Compound  Symmetry  Method  Bulk modulus [GPa]
ScHf2Al2 intermetallic  P4/mbm, no. 127  r²SCAN  106
Sc2ZnIn  Fm-3m  r²SCAN  76.9
CaMgTi2O6 (calcium magnesium titanium oxide)  C2/c, no. 15  r²SCAN  67.1
La5Ga2Sb (lanthanum gallium antimonide)  I4/mcm, no. 140  r²SCAN  46.4
AgBi(SO4)2  R-3  r²SCAN  42.7
In6Ge2IrO8  Fm-3m, no. 225  r²SCAN  123
Ta3AsP6O24  R3, no. 146  r²SCAN  54.7
Rb2KHoF6  Fm-3m  r²SCAN  35.8
La8PdAs3Te4  R-3m  r²SCAN+rVV10  62.9
V4Si2N  Pbam, no. 55  r²SCAN  208
C4H8ErNO8  P21  r²SCAN+rVV10  35.8
La2Cu2Ge (lanthanum copper germanide)  C2/m, no. 12  r²SCAN  54.6